DFT results

* Li2B2ZrO6 (R-3m): LDA calculated bandgap energy 2.9 eV
* 3R-CaGe2 (R-3m): r²SCAN optical reflectivity R at 450 nm 53 %, optical reflectivity R at 550 nm 47 %, optical reflectivity R at 633 nm 45 %, optical reflectivity R at 650 nm 44 %